Calculations on CrSBr in Pmmn, No. 59 (300 K) with r2SCAN+rVV10 yield a median velocity of phonons carrying heat along the worst-conducting direction of 0.85 km/s and a median τ of heat-carrying phonons along the direction of lowest κ of 16 ps.
Calculations on VMn2Co in P4/mmm, No. 123 with DFT (r2SCAN) yield a saturation magnetisation μ_0M_s of 1.15 T and a spin polarisation at the Fermi level of -40 %.
Calculations on Zr3PtS4Se2Te2 in P1, No. 1 with rVV10 yield a formation enthalpy of -1.1 eV atom⁻¹.
With hybrid DFT (HSE06), we obtain for NaCd2ScF8 in Cmmm, No. 65 a calculated band gap of 6.6 eV.
Calculations on Mg5NiRh4 in P4/mmm, No. 123 with DFT (r2SCAN) yield a plasma frequency ωp of 5.69 eV, an rms electron group velocity at EF of 6.55 ×10⁵ m/s, a product of electrical resistivity ρ and carrier mean free path λ of 10.4 ×10⁻¹⁶ Ω m², a lowest plasma frequency ωp of 4.55 eV, a maximum Drude plasma frequency of 6.19 eV and a resistivity scaling figure of merit ρλ for the best axis of 8.50 ×10⁻¹⁶ Ω m².
Calculations on CuMnInSe3 in Cm, No. 8 with r2SCAN+rVV10 yield an energy above hull (E_hull) of 24 meV/atom, an E_coh of 3.70 eV atom⁻¹ and a density of 5.35 g cm⁻³.
Calculations on As incorporated on the P sublattice (site 1 of 3) in W2P3 in C2/m, No. 12 (substitution level 1/18) with DFT-PBEsol yield a substitutional energy of 0.7 eV.
With DFT (r2SCAN), we obtain for HfZrCoSi2 in C2/m, No. 12 an average volume per atom of 16 Å3/atom.
With r2SCAN+U shifted to the HSE06 gap, we obtain for Sr5Cr3O12F in P6_3, No. 173 a calculated absorption onset relative to the band gap of 0.07 eV, a photon energy at which the direct absorption coefficient reaches 10 μm⁻¹ of 4.22 eV, a direct optical absorption coefficient α at λ = 589 nm of 0.00 per μm and a photovoltaic efficiency limit of a 0.5 μm film from direct optical transitions of 9.2 %.
With r2SCAN+rVV10, we obtain for a randomly mixed alloy of Cu2ZnGeTe3.75S0.25 in I-4, No. 82 a mixing energy per atom (ΔE_mix) of 9.3 meV/atom, an Ω (regular solution model) of 0.316 eV per shared site, a density of 5.96 g cm⁻³ and a relative excess volume V^E/V_Vegard of 0.0 %.
Calculations on ZnCdSn3O8 in Cm, No. 8 (ε_[010] = +0.5%, uniaxial) with DFT (r2SCAN) yield a unit-cell edge length a of 10.25 Å, a b of 6.265 Å, a c lattice constant of 5.403 Å, a density of 6.476 g cm⁻³, an average nearest-neighbour interatomic distance of 2.049 Å and a shortest bond length from Sn to its first coordination sphere of 2.015 Å.
Calculations on Y5ZrRh6 in Immm, No. 71 with DFT (r2SCAN) yield a σ_abs/V for a small spherical nanoparticle in water at λ = 400–700 nm of 21 μm²/μm³ and a σ_abs/V for a small spherical nanoparticle in water at λ = 700–1350 nm of 6.4 μm²/μm³.
Calculations on BaPu2O4 in Fd-3m, No. 227 with r2SCAN+U yield a magnetization M of 1.4 μB per atom.
With DFT (r2SCAN), we obtain for SrRhO in P4_2/mmc, No. 131 a density of 6.305 g cm⁻³, an average nearest-neighbour interatomic distance of 2.172 Å, a unit-cell edge length a of 3.859 Å, a c lattice constant of 7.305 Å and a mean interatomic distance between strontium and its 4 nearest neighbouring atoms of 2.657 Å.
With DFT (r2SCAN), we obtain for Y2Pd4ZnSn3 in P-4m2 a hyperbolic window width of 0.00 eV and an average interband ε₂ between 800 and 2500 nm of 33.
With DFT (r2SCAN), we obtain for ordered YIn0.5Ga0.5 in P4/mmm, No. 123 an average volume per atom of 25 Å3/atom.